Calculated properties

compound & space group & case & theory & remark & result & experiment \\
\hline
Fe3Al & I4/mmm & (100) surface, 8.0 Å film & GGA-PBEsol & - & net spin moment 1.6 μ_B/atom & - \\
BaIr2Ga2 & Fddd, no. 70 & - & r²SCAN & - & bulk elastic modulus 94 GPa & - \\
Mg(0001) on top of Zr3Te(110) & - & - & r2SCAN+rVV10 & - & separation work 2.49 J m-2; shortest nearest-neighbour distance across the interface 3.04 angstrom; contact potential difference (CPD) 0.336 eV & - \\
SiO2 & P2_12_12_1, no. 19 & - & r²SCAN & - & E_hull 10 meV atom⁻¹; E_coh 6.46 eV/atom; D_calc 2.22 g/cm^3 & SiO2 (hexagonal quartz-like): density = 2.65 g/cm³; SiO2 (phase not stated): cohesive energy = 6.25 eV per atom (from heats of formation and atomization) \\
a-HfO2 with a largely disordered AlSr overlayer, with 7 O/nm² at the interface & - & - & r2SCAN with HSE06 band edges & a learned potential made the glass; doubtful & hole Schottky barrier 4.618 eV & - \\
TaIr2Zn & Pmmm, no. 47 & - & r²SCAN & - & stiffness coefficient c11 382 GPa; stiffness coefficient c12 225 GPa; stiffness coefficient c13 149 GPa; stiffness coefficient c22 382 GPa; stiffness coefficient c23 208 GPa; stiffness coefficient c33 435 GPa & - \\
CaNi4Sn12 & Im-3, no. 204 & - & r²SCAN & - & volume 23 Å³ per atom & - \\
Fr5AuH4 & Immm, no. 71 & - & HSE & - & computed bandgap 2.2 eV & - \\
Ca2PtGa3 & P6_3/mmc, no. 194 & - & r²SCAN & - & absorptive part of the interband relative permittivity at 0.5 eV 29; absorptive part of the interband relative permittivity at 0.75 eV 24; absorptive part of the interband relative permittivity at 1 eV 29; absorptive part of the interband relative permittivity at 1.25 eV 29; absorptive part of the interband relative permittivity at 1.5 eV 28; absorptive part of the interband relative permittivity at 2 eV 22 & - \\
ordered CsMgAs0.5Sb0.5 & P4mm, no. 99 & - & PET-MAD-S 1.6 (machine-learned potential) & - & volume 33 Å³ per atom & - \\
MgNi2F6 & P-31m, no. 162 & 300 K & r2SCAN+U & - & lattice thermal conductivity along the a axis within a single 100 nm grain 8.6 W/m·K; lattice contribution to the thermal conductivity along b within one grain of size 100 nm 8.6 W/m·K; lattice thermal conductivity along the c axis within a single 100 nm grain 7.0 W/m·K & - \\
Y6RuTe5 & C2/m, no. 12 & - & r2SCAN+rVV10 & - & magnitude of the Ru spin magnetic moment with spin-orbit coupling 0.18 μ_B & - \\
HfZnAl & P-6m2 & - & r²SCAN & - & stiffness coefficient c11 237 GPa; stiffness coefficient c12 59.7 GPa; stiffness coefficient c13 79.0 GPa; stiffness coefficient c33 203 GPa; stiffness coefficient c44 111 GPa & - \\
Fe75W5B20 metallic glass (at.%) & - & - & r²SCAN & a learned potential made the glass; this method failed its lab check & vibrational contribution to the thermal conductivity at room temperature 0.84 W/m·K & - \\
PbAuScO5 & P42_12, no. 90 & spin polarization neglected & r2SCAN+rVV10 & - & D_calc 9.40 g/cm^3; E_coh 4.80 eV/atom; density of states at the Fermi energy 0.036 per eV per atom & - \\
a-(ZnO)0.39(SnO2)0.297(ZrO2)0.287(Ga2O3)0.026 & - & - & r2SCAN+rVV10 & a learned potential made the glass & material density 5.934 g/cm^3; modulus of elasticity 128.522 GPa; average cation CN 5.487; average distance between bonded atoms 2.065 angstrom; formation energy per atom -2.317 eV/atom & - \\
W2Re2S5Te3 & P3m1 & -1% biaxial strain in the (0001) plane & SCAN+rVV10 & - & volume 20 Å³ per atom & - \\
ZrAu8 & I4/mmm, no. 139 & - & r²SCAN & - & principal component of the electric field gradient at the zirconium site -3.63 ×10²¹ V/m²; asymmetry parameter η of the Zr EFG tensor 0.00; Zr quadrupolar coupling constant CQ (absolute value) 15.4 MHz; Zr NQR frequency ν_NQR (highest line) 4.63 MHz & - \\
Ca3PdAu2Sn3 & P-62m, no. 189 & - & r²SCAN & - & heat of formation -0.8 eV/atom & - \\
P63/mmc La(0001) on P-3m1 SrZn2P2(0001) & - & - & r2SCAN+rVV10 & this method failed a lab check: work of separation & separation work 2.05 J m-2 & - \\
Ce2Ac3UN6 & C2/m, no. 12 & - & HSE & - & largest absolute integrated magnetization in any U atomic sphere 0.95 μ_B; largest absolute integrated magnetization in any Ce atomic sphere 0.89 μ_B & - \\
IrB & P6_3/mmc, no. 194 & - & mBEEF & - & volume 10 Å³ per atom & - \\
orthorhombic Cu2CdGeS4 & - & - & HSE06+D3 & - & heat of formation -0.5 eV/atom & - \\
MoS1.767Te0.233 & P6_3/mmc, no. 194 & random mixed crystal & HSE & - & computed band gap in the presence of spin-orbit coupling 1.48 eV; smallest direct gap among the calculated k-points 2.74 eV; computed bowing parameter b of the energy gap -0.31 eV & - \\
CrMn2AuN & P4/mmm, no. 123 & - & r²SCAN & - & near-Fermi-level density of states (DOS, window half-width ≈ 0.2 eV) 0.499 states/eV per atom; DOS spin polarization near EF 39.64 %; largest single-site spin moment (m_max) 3.712 μ_B & - \\
Ir2AgZn3 & Cmmm, no. 65 & - & r²SCAN & - & principal component of the electric field gradient at the silver site 10.8 ×10²¹ V/m²; asymmetry parameter η of the Ag EFG tensor 0.20 & - \\
K2LiAlP2 & Ibam, no. 72 & P vacancy (V(P)), optimal growth conditions for forming the defect & r2SCAN with HSE06 band edges & - & formation energy (charge +3, Fermi level at VBM) -0.25 eV; formation energy (charge +2, Fermi level at VBM) -0.41 eV; formation energy (charge +1, Fermi level at VBM) -0.03 eV; formation energy (charge 0, Fermi level at VBM) 1.82 eV; formation energy (charge -1, Fermi level at VBM) 4.42 eV; formation energy (charge -2, Fermi level at VBM) 7.38 eV & - \\
KLuP2O7 & P2_1/c, no. 14 & - & r²SCAN & - & E_hull 0.0 meV atom⁻¹; E_coh 5.79 eV/atom; D_calc 3.85 g/cm^3 & - \\
clinopyroxene ZnSiO3 & C2/c, no. 15 & - & r²SCAN & - & E_hull 28 meV atom⁻¹; E_coh 5.40 eV/atom; D_calc 4.24 g/cm^3 & ZnSiO3 (amorphous): density = 3.86 g/cm³ (glass) \\
IrPd3 & Pm-3m & - & HSE & - & near-Fermi-level density of states (DOS, window half-width ≈ 0.2 eV) 0.717 states/eV per atom & - \\
Sc2IrGe2 & P4/mbm & - & r²SCAN & - & Sc 3d orbital occupancy per atom 1.9; barycentre of the filled part of the Sc 3d band referenced to the Fermi energy -2.15 eV; Ir 5d orbital occupancy per atom 8.1; barycentre of the filled part of the Ir 5d band referenced to the Fermi energy -2.93 eV; Ge 4s orbital occupancy per atom 1.3; barycentre of the filled part of the Ge 4s band referenced to the Fermi energy -9.54 eV & - \\
Ba3AgTe2O9 & P-3m1, no. 164 & - & r²SCAN & - & Te 5p orbital occupancy per atom 1.4; barycentre of the filled part of the Te 5p band referenced to the Fermi energy -6.69 eV; O 2p orbital occupancy per atom 5.1; barycentre of the filled part of the O 2p band referenced to the Fermi energy -3.86 eV & - \\